Formula & Space group & Functional & Remark & Result \\
\hline
Ag3NpI2Br6 & C2/m, no. 12 & r2SCAN+rVV10 & - & volume 30.5 Å³/atom \\
V3Sn(110)/Ba3MgNb2O9(11-20) interface & - & r2SCAN+rVV10 with HSE06 band edges & this method failed a lab check: a barrier's change between two metals on one substrate & electron barrier 0.21 eV; hole barrier 4.04 eV \\